Simulation summary

Na3TcO5 in P3_121, No. 152; DFT-r2SCAN; zz component of the Tc electric-field-gradient tensor in its principal axis system: -16.6 ×10²¹ V/m²; Tc-site field-gradient asymmetry parameter: 0.75; absolute value of the nuclear quadrupole coupling constant of technetium: 51.7 MHz; highest nuclear quadrupole resonance frequency of technetium: 8.22 MHz
Sc8CSe3S3 in R-3m; DFT-r2SCAN; zz component of the C electric-field-gradient tensor in its principal axis system: -0.01 ×10²¹ V/m²; zz component of the Se electric-field-gradient tensor in its principal axis system: 2.76 ×10²¹ V/m²; Se-site field-gradient asymmetry parameter: 0.27; zz component of the S electric-field-gradient tensor in its principal axis system: 0.78 ×10²¹ V/m²; S-site field-gradient asymmetry parameter: 0.61; absolute value of the nuclear quadrupole coupling constant of sulfur: 1.30 MHz
C18H10Br2N2O4 in P21/c; r²SCAN+rVV10; zz component of the N electric-field-gradient tensor in its principal axis system: -8.01 ×10²¹ V/m²; N-site field-gradient asymmetry parameter: 0.27; absolute value of the nuclear quadrupole coupling constant of nitrogen: 3.96 MHz; highest nuclear quadrupole resonance frequency of nitrogen: 3.24 MHz; zz component of the Br electric-field-gradient tensor in its principal axis system: 78.0 ×10²¹ V/m²; Br-site field-gradient asymmetry parameter: 0.12
Mg2TaAl5 in I4/mmm, No. 139; DFT-r2SCAN; zz component of the Mg electric-field-gradient tensor in its principal axis system: -0.18 ×10²¹ V/m²; Mg-site field-gradient asymmetry parameter: 0.00; absolute value of the nuclear quadrupole coupling constant of magnesium: 0.875 MHz; highest nuclear quadrupole resonance frequency of magnesium: 0.262 MHz; zz component of the Ta electric-field-gradient tensor in its principal axis system: -14.8 ×10²¹ V/m²; Ta-site field-gradient asymmetry parameter: 0.00
Mg2Al3CrS8 in R-3m, No. 166; DFT-r2SCAN; zz component of the Mg electric-field-gradient tensor in its principal axis system: -0.112 ×10²¹ V/m²; Mg-site field-gradient asymmetry parameter: 0.00; absolute value of the nuclear quadrupole coupling constant of magnesium: 0.541 MHz; highest nuclear quadrupole resonance frequency of magnesium: 0.162 MHz; zz component of the Al electric-field-gradient tensor in its principal axis system: -0.31 ×10²¹ V/m²; Al-site field-gradient asymmetry parameter: 0.02
ScHf3Zr3 in P6_3/m, No. 176; DFT-r2SCAN; zz component of the Sc electric-field-gradient tensor in its principal axis system: 2.55 ×10²¹ V/m²; Sc-site field-gradient asymmetry parameter: 0.00; absolute value of the nuclear quadrupole coupling constant of scandium: 13.5 MHz; highest nuclear quadrupole resonance frequency of scandium: 2.90 MHz; zz component of the Hf electric-field-gradient tensor in its principal axis system: 8.22 ×10²¹ V/m²; Hf-site field-gradient asymmetry parameter: 0.70
C14H9ClN4O2 in P21; r²SCAN+rVV10; zz component of the Cl electric-field-gradient tensor in its principal axis system: 35.2 ×10²¹ V/m²; Cl-site field-gradient asymmetry parameter: 0.12; absolute value of the nuclear quadrupole coupling constant of chlorine: 69.5 MHz; highest nuclear quadrupole resonance frequency of chlorine: 34.9 MHz
HfNi3Ga2 in P6_3/mmc, No. 194; DFT-r2SCAN; zz component of the Hf electric-field-gradient tensor in its principal axis system: -13.0 ×10²¹ V/m²; Hf-site field-gradient asymmetry parameter: 0.00; absolute value of the nuclear quadrupole coupling constant of hafnium: 1056 MHz; highest nuclear quadrupole resonance frequency of hafnium: 226 MHz; zz component of the Ga electric-field-gradient tensor in its principal axis system: 5.14 ×10²¹ V/m²; Ga-site field-gradient asymmetry parameter: 0.00
PbLuCuSeS2 in Cmcm, No. 63; DFT-r2SCAN; zz component of the S electric-field-gradient tensor in its principal axis system: 2.69 ×10²¹ V/m²; S-site field-gradient asymmetry parameter: 0.14; absolute value of the nuclear quadrupole coupling constant of sulfur: 4.51 MHz; highest nuclear quadrupole resonance frequency of sulfur: 2.26 MHz
Mg2Ag2Au3 in C2/m, No. 12; DFT-r2SCAN; zz component of the Mg electric-field-gradient tensor in its principal axis system: 0.42 ×10²¹ V/m²; Mg-site field-gradient asymmetry parameter: 0.71; absolute value of the nuclear quadrupole coupling constant of magnesium: 2.01 MHz; highest nuclear quadrupole resonance frequency of magnesium: 0.559 MHz; zz component of the Ag electric-field-gradient tensor in its principal axis system: -3.62 ×10²¹ V/m²; Ag-site field-gradient asymmetry parameter: 0.16
MgCdSe2 in Pmc21; r²SCAN+rVV10; zz component of the Mg electric-field-gradient tensor in its principal axis system: 0.131 ×10²¹ V/m²; Mg-site field-gradient asymmetry parameter: 0.84; absolute value of the nuclear quadrupole coupling constant of magnesium: 0.630 MHz; highest nuclear quadrupole resonance frequency of magnesium: 0.171 MHz; zz component of the Cd electric-field-gradient tensor in its principal axis system: -0.78 ×10²¹ V/m²; Cd-site field-gradient asymmetry parameter: 0.12
Cs2SeBr2Cl4 in I4/mmm, No. 139; r²SCAN+rVV10; zz component of the Br electric-field-gradient tensor in its principal axis system: 47.9 ×10²¹ V/m²; Br-site field-gradient asymmetry parameter: 0.00; absolute value of the nuclear quadrupole coupling constant of bromine: 357 MHz; highest nuclear quadrupole resonance frequency of bromine: 179 MHz; zz component of the Cl electric-field-gradient tensor in its principal axis system: 21.4 ×10²¹ V/m²; Cl-site field-gradient asymmetry parameter: 0.04
Y2NiRhO6 in C2/m, No. 12; r²SCAN+U; zz component of the Y electric-field-gradient tensor in its principal axis system: -9.30 ×10²¹ V/m²; Y-site field-gradient asymmetry parameter: 0.56; zz component of the Ni electric-field-gradient tensor in its principal axis system: 4.10 ×10²¹ V/m²; Ni-site field-gradient asymmetry parameter: 0.39; absolute value of the nuclear quadrupole coupling constant of nickel: 16.1 MHz; highest nuclear quadrupole resonance frequency of nickel: 8.24 MHz
Ba2MnTiO6 in Fm-3m; r²SCAN+U; zz component of the Ba electric-field-gradient tensor in its principal axis system: 0.00 ×10²¹ V/m²; zz component of the Mn electric-field-gradient tensor in its principal axis system: 0.062 ×10²¹ V/m²; Mn-site field-gradient asymmetry parameter: 0.00; absolute value of the nuclear quadrupole coupling constant of manganese: 0.497 MHz; highest nuclear quadrupole resonance frequency of manganese: 0.149 MHz; zz component of the Ti electric-field-gradient tensor in its principal axis system: 0.009 ×10²¹ V/m²
TiFeP in P-62m, No. 189; DFT-r2SCAN; zz component of the Ti electric-field-gradient tensor in its principal axis system: 1.59 ×10²¹ V/m²; Ti-site field-gradient asymmetry parameter: 0.96; absolute value of the nuclear quadrupole coupling constant of titanium: 9.50 MHz; highest nuclear quadrupole resonance frequency of titanium: 1.83 MHz; zz component of the Fe electric-field-gradient tensor in its principal axis system: 1.88 ×10²¹ V/m²; Fe-site field-gradient asymmetry parameter: 0.44
ZnSnAsP in R3m, No. 160; DFT-r2SCAN; zz component of the Zn electric-field-gradient tensor in its principal axis system: 8.60 ×10²¹ V/m²; Zn-site field-gradient asymmetry parameter: 0.00; absolute value of the nuclear quadrupole coupling constant of zinc: 25.4 MHz; highest nuclear quadrupole resonance frequency of zinc: 7.61 MHz; zz component of the Sn electric-field-gradient tensor in its principal axis system: -10.7 ×10²¹ V/m²; Sn-site field-gradient asymmetry parameter: 0.00
ScAlCO in R-3m; DFT-r2SCAN; zz component of the O electric-field-gradient tensor in its principal axis system: 1.07 ×10²¹ V/m²; O-site field-gradient asymmetry parameter: 0.00; absolute value of the nuclear quadrupole coupling constant of oxygen: 0.662 MHz; highest nuclear quadrupole resonance frequency of oxygen: 0.199 MHz
Sc6GaBi2 in P-62m, No. 189; DFT-r2SCAN; zz component of the Ga electric-field-gradient tensor in its principal axis system: -7.25 ×10²¹ V/m²; Ga-site field-gradient asymmetry parameter: 0.00; absolute value of the nuclear quadrupole coupling constant of gallium: 30.0 MHz; highest nuclear quadrupole resonance frequency of gallium: 15.0 MHz; zz component of the Bi electric-field-gradient tensor in its principal axis system: 3.17 ×10²¹ V/m²; Bi-site field-gradient asymmetry parameter: 0.00
Ag3MoBr6Cl2 in C2/m; r²SCAN+U+rVV10; zz component of the Mo electric-field-gradient tensor in its principal axis system: 0.75 ×10²¹ V/m²; Mo-site field-gradient asymmetry parameter: 0.51; absolute value of the nuclear quadrupole coupling constant of molybdenum: 0.398 MHz; highest nuclear quadrupole resonance frequency of molybdenum: 0.114 MHz; zz component of the Cl electric-field-gradient tensor in its principal axis system: -15.9 ×10²¹ V/m²; Cl-site field-gradient asymmetry parameter: 0.57
BaCoTe2O8 in C2/m, No. 12; r²SCAN+U; zz component of the Ba electric-field-gradient tensor in its principal axis system: -17.5 ×10²¹ V/m²; Ba-site field-gradient asymmetry parameter: 0.02; absolute value of the nuclear quadrupole coupling constant of barium: 100 MHz; highest nuclear quadrupole resonance frequency of barium: 50.0 MHz; zz component of the Co electric-field-gradient tensor in its principal axis system: -9.02 ×10²¹ V/m²; Co-site field-gradient asymmetry parameter: 0.14
Mg8AgIn2 in P4/mmm; DFT-r2SCAN; zz component of the Ag electric-field-gradient tensor in its principal axis system: 4.65 ×10²¹ V/m²; Ag-site field-gradient asymmetry parameter: 0.00; zz component of the In electric-field-gradient tensor in its principal axis system: 3.66 ×10²¹ V/m²; In-site field-gradient asymmetry parameter: 0.00; absolute value of the nuclear quadrupole coupling constant of indium: 68.3 MHz; highest nuclear quadrupole resonance frequency of indium: 11.4 MHz
Rb6OI2Cl2 in C2/m; r²SCAN+rVV10; zz component of the O electric-field-gradient tensor in its principal axis system: 0.63 ×10²¹ V/m²; O-site field-gradient asymmetry parameter: 0.64; absolute value of the nuclear quadrupole coupling constant of oxygen: 0.389 MHz; highest nuclear quadrupole resonance frequency of oxygen: 0.109 MHz; zz component of the I electric-field-gradient tensor in its principal axis system: -4.41 ×10²¹ V/m²; I-site field-gradient asymmetry parameter: 0.26
K2ZnSiTe4 in I-42m, No. 121; r²SCAN+rVV10; zz component of the K electric-field-gradient tensor in its principal axis system: 2.02 ×10²¹ V/m²; K-site field-gradient asymmetry parameter: 0.30; absolute value of the nuclear quadrupole coupling constant of potassium: 2.94 MHz; highest nuclear quadrupole resonance frequency of potassium: 1.49 MHz; zz component of the Zn electric-field-gradient tensor in its principal axis system: -1.15 ×10²¹ V/m²; Zn-site field-gradient asymmetry parameter: 0.00
Pd8Cu2Te in C2/m, No. 12; DFT-r2SCAN; zz component of the Cu electric-field-gradient tensor in its principal axis system: -0.70 ×10²¹ V/m²; Cu-site field-gradient asymmetry parameter: 0.52; absolute value of the nuclear quadrupole coupling constant of copper: 3.72 MHz; highest nuclear quadrupole resonance frequency of copper: 1.94 MHz; zz component of the Te electric-field-gradient tensor in its principal axis system: -7.04 ×10²¹ V/m²; Te-site field-gradient asymmetry parameter: 0.02
germanium(IV) nitride (Ge3N4) in I-43d, No. 220; DFT-r2SCAN; zz component of the Ge electric-field-gradient tensor in its principal axis system: 0.23 ×10²¹ V/m²; Ge-site field-gradient asymmetry parameter: 0.00; absolute value of the nuclear quadrupole coupling constant of germanium: 1.09 MHz; highest nuclear quadrupole resonance frequency of germanium: 0.182 MHz; zz component of the N electric-field-gradient tensor in its principal axis system: -8.69 ×10²¹ V/m²; N-site field-gradient asymmetry parameter: 0.00
SrYAuTe2Se in Cmcm, No. 63; r²SCAN+rVV10; zz component of the Sr electric-field-gradient tensor in its principal axis system: -1.36 ×10²¹ V/m²; Sr-site field-gradient asymmetry parameter: 0.30; absolute value of the nuclear quadrupole coupling constant of strontium: 10.0 MHz; highest nuclear quadrupole resonance frequency of strontium: 1.66 MHz; zz component of the Y electric-field-gradient tensor in its principal axis system: -2.10 ×10²¹ V/m²; Y-site field-gradient asymmetry parameter: 0.60
AlMoO(PO4)2 in P4/ncc; r²SCAN+U; zz component of the Al electric-field-gradient tensor in its principal axis system: -0.045 ×10²¹ V/m²; Al-site field-gradient asymmetry parameter: 0.00; absolute value of the nuclear quadrupole coupling constant of aluminum: 0.161 MHz; highest nuclear quadrupole resonance frequency of aluminum: 0.048 MHz; zz component of the Mo electric-field-gradient tensor in its principal axis system: 21.7 ×10²¹ V/m²; Mo-site field-gradient asymmetry parameter: 0.00
K3Y3PuS8 in R-3m, No. 166; r²SCAN+rVV10; zz component of the K electric-field-gradient tensor in its principal axis system: -1.74 ×10²¹ V/m²; K-site field-gradient asymmetry parameter: 0.31; absolute value of the nuclear quadrupole coupling constant of potassium: 2.54 MHz; highest nuclear quadrupole resonance frequency of potassium: 1.29 MHz; zz component of the Y electric-field-gradient tensor in its principal axis system: 2.39 ×10²¹ V/m²; Y-site field-gradient asymmetry parameter: 0.17
LaY5Al4 in P4/mmm, No. 123; DFT-r2SCAN; zz component of the La electric-field-gradient tensor in its principal axis system: -10.2 ×10²¹ V/m²; La-site field-gradient asymmetry parameter: 0.00; absolute value of the nuclear quadrupole coupling constant of lanthanum: 51.0 MHz; highest nuclear quadrupole resonance frequency of lanthanum: 10.9 MHz
C13H10BrNO2 in P-1, No. 2; r²SCAN+rVV10; zz component of the N electric-field-gradient tensor in its principal axis system: -8.05 ×10²¹ V/m²; N-site field-gradient asymmetry parameter: 0.04; absolute value of the nuclear quadrupole coupling constant of nitrogen: 3.98 MHz; highest nuclear quadrupole resonance frequency of nitrogen: 3.03 MHz; zz component of the Br electric-field-gradient tensor in its principal axis system: 73.8 ×10²¹ V/m²; Br-site field-gradient asymmetry parameter: 0.01
K2Pu2HfSe6 in C2/m, No. 12; r²SCAN+rVV10; zz component of the K electric-field-gradient tensor in its principal axis system: -1.31 ×10²¹ V/m²; K-site field-gradient asymmetry parameter: 0.19; absolute value of the nuclear quadrupole coupling constant of potassium: 1.91 MHz; highest nuclear quadrupole resonance frequency of potassium: 0.959 MHz; zz component of the Hf electric-field-gradient tensor in its principal axis system: -2.38 ×10²¹ V/m²; Hf-site field-gradient asymmetry parameter: 0.87
CaY3Mn4O12 in Pm, No. 6; r²SCAN+U; zz component of the Ca electric-field-gradient tensor in its principal axis system: -2.36 ×10²¹ V/m²; Ca-site field-gradient asymmetry parameter: 0.11; absolute value of the nuclear quadrupole coupling constant of calcium: 2.33 MHz; highest nuclear quadrupole resonance frequency of calcium: 0.498 MHz